With r2SCAN, we obtain for MoCoSi4 [P4/mmm] a conventional cell volume (Z = 1) of 83.94 Å³.
Calculations on rhombohedral perovskite BiAlO3 with SevenNet-l3i5 (machine-learned potential) yield a conventional cell volume (hexagonal axes, Z = 6) of 340.4 Å³.
Calculations on NbNiIr [Pmmn] with r2SCAN yield a conventional cell volume of 85.32 Å³ and a number of atoms in the cell of 6.
Calculations on Ba4CuIr2O9 [P1] with r2SCAN yield a conventional cell volume (48 atoms) of 736.3 Å³.
Calculations on Ga3AlO6 [Cm] with PBE yield a conventional cell volume of 217.0 Å³, a number of formula units Z of 2 and a volume per atom of 10.85 Å³.
Calculations on TaVO5 [I4mm] with PBEsol yield a conventional cell volume (14 atoms) of 235.6 Å³ and a volume per atom of 16.83 Å³.
Calculations on wurtzite gallium bismuthide with PBE yield a conventional cell volume (Z = 2) of 133.3 Å³ and a volume per atom of 33.34 Å³.
With optB86b-vdW, we obtain for OH2BrCl3 [Cm] a conventional cell volume (Z = 2) of 282.1 Å³.
With MACE-MPA-0 (machine-learned potential), we obtain for YLuO3 [P63/mmc] a conventional cell volume (10 atoms) of 148.1 Å³ and a volume per atom of 14.81 Å³.
With PBEsol, we obtain for antifluorite sodium oxide a conventional cell volume of 168.4 Å³ and a number of formula units Z of 4.
Calculations on rock-salt titanium carbide with r2SCAN yield a conventional cell volume of 81.35 Å³, a number of atoms in the cell of 8 and a volume per atom of 10.17 Å³.
Calculations on HTT La2NiO4 with r²SCAN+U yield a conventional cell volume (Z = 2) of 189.0 Å³.